Y3WN5 (space group Pnma) by DFT-r2SCAN -> unit-cell volume (36 atoms) 551.5 Å³, volume per atom 15.32 Å³
FeIr4In3 (space group P4/mmm) by MACE-MPA-0 (machine-learned potential) -> conventional cell volume (8 atoms) 130.6 Å³
CaGaPt (space group Pnma, No. 62) by DFT-r2SCAN -> unit cell volume (12 atoms) 237.6 Å³
AuCa₂Si (space group Fm3̄m, No. 225) by DFT-PBEsol -> unit cell volume 359.7 Å³, number of atoms in the cell 16
Cr₉Fe₃O₁₉Sr (space group P6₃/mmc, No. 194) by r2SCAN+U -> volume of the conventional unit cell 669.4 Å³, number of atoms in the cell 64, volume per atom 10.46 Å³
MoW₅ (space group Cmmm, No. 65) by PW91 -> cell volume 194.2 Å³, number of atoms in the cell 12
PdPtSb₂ (space group P3̄m1, No. 164) by DFT-r2SCAN -> cell volume V (Z = 1) 83.12 Å³
rock-salt lanthanum monoantimonide by DFT-r2SCAN -> cell volume 282.7 Å³, number of formula units Z 4, volume per atom 35.34 Å³
S₅TeTiW₂ (space group Cm, No. 8) by r2SCAN+D3(BJ) -> conventional cell volume 356.9 Å³, number of atoms in the cell 18, volume per atom 19.83 Å³
lithium nitrate (space group R3̄c, No. 167) by HSEsol -> cell volume (hexagonal axes) 278.4 Å³, number of atoms in the cell 30
indium(II) oxide (space group P4₁2₁2, No. 92) by DFT (LDA) -> cell volume V (Z = 8) 341.6 Å³
C₂₂H₂₂O₄ (space group P1̄, No. 2) by r2SCAN+rVV10 -> conventional cell volume 419.0 Å³, number of atoms in the cell 48, volume per atom 8.730 Å³
IrLiO₆Sr₂ (space group Cmc2₁, No. 36) by DFT-r2SCAN -> volume of the unit cell (Z = 4) 488.4 Å³, volume per atom 12.21 Å³
magnesium thioindate (space group Imma, No. 74) by DFT-r2SCAN -> unit-cell volume (Z = 4) 623.0 Å³, volume per atom 22.25 Å³
AgIn₅Te₈ (space group P4̄2m, No. 111) by DFT-r2SCAN -> conventional cell volume (14 atoms) 504.1 Å³
AlBiFe₂O₆ (space group C2/m, No. 12) by DFT-PBEsol (remark: not the ground state) -> unit cell volume (20 atoms) 242.6 Å³
RbYOTe (space group Pmm2) by MACE-MPA-0 (machine-learned potential) -> volume of the conventional unit cell 136.8 Å³, number of atoms in the cell 4
TaF3 (space group Immm) by r2SCAN+rVV10 -> unit cell volume 98.56 Å³, number of formula units Z 2
GaPd₂Sc (space group P4/mmm, No. 123) by DFT-HSE06 -> cell volume 65.06 Å³, number of atoms in the cell 4, volume per atom 16.26 Å³
Ga₂NSb (space group P4̄m2, No. 115) by DFT-PBEsol -> conventional cell volume (4 atoms) 73.50 Å³
Al₄AsBi₂Sb (space group I4̄, No. 82) by MACE-MPA-0 (machine-learned potential) -> volume of the conventional unit cell 473.5 Å³, number of formula units Z 2, volume per atom 29.59 Å³
AsBa₄BiO₈ (space group Cmmm, No. 65) by HISS+SOC -> cell volume 459.7 Å³, number of atoms in the cell 28
AlCuTi (space group I4mm, No. 107) by DFT-PBEsol -> unit cell volume 84.58 Å³, number of atoms in the cell 6
Na₂Pd₃Se₄ (space group Fmmm, No. 69) by rMS-RPBEl -> volume of the unit cell 871.9 Å³, number of formula units Z 4